First-principles data

Task: estimate the DFT (r2SCAN) result for Ag2CuTeS4 [#82].
Answer: energy above the ground-state hull 113 meV per atom, E_coh 2.99 eV atom⁻¹, DOS at the Fermi level 0.55 per eV per atom, unrenormalized Sommerfeld coefficient γ0 10.40 mJ/(mol K²), ρ 4.84 g/cm^3 and E_form (SOC) -0.023 eV atom⁻¹

Q: What does DFT (r2SCAN) give for Fe3Al2Si3 [#2]?
A: The vibrational entropy S_vib at T = 50 K is 3.2 J/(mol K), the vibrational entropy S_vib at T = 100 K is 24.8 J/(mol K), the vibrational entropy S_vib at T = 200 K is 91.2 J/(mol K), the vibrational entropy S_vib at T = 298 K is 150.4 J/(mol K), the vibrational entropy S_vib at T = 600 K is 276.0 J/(mol K) and the vibrational entropy S_vib at T = 1000 K is 374.4 J/(mol K).

Task: estimate the DFT (r2SCAN) result for BeCuAlSe3 [#8].
Answer: lowest zone-center optical phonon frequency (negative if imaginary) 73.80 1/cm, mean linear thermal expansivity at 300 K 7.960 10⁻⁶/K, Grüneisen coefficient at a temperature of 300 K 0.973, Cp at 300 K 133.08 J/(mol K) and S(298.15 K) 177.30 J/(mol K)

Task: estimate the DFT (r2SCAN) result for A15 Nb3Pt.
Answer: mean linear thermal expansivity at 300 K 6.405 10⁻⁶/K, Grüneisen coefficient at a temperature of 300 K 1.768, Cp at 300 K 99.32 J/(mol K) and S(298.15 K) 145.08 J/(mol K)